* tetragonal Lu1 O4 Pa1 in #141: GGA-PBEsol net magnetic moment 0.00 μB per atom
* hexagonal Al4 B1 Y1 in #191: r2SCAN meta-GGA net magnetic moment 0.00 μB per atom
* tetragonal Bi1 I1 Mg2 in #122: r2SCAN meta-GGA net magnetic moment 0.00 μB per atom
* rocksalt zirconium monophosphide: r2SCAN meta-GGA net magnetic moment 0.00 μB per atom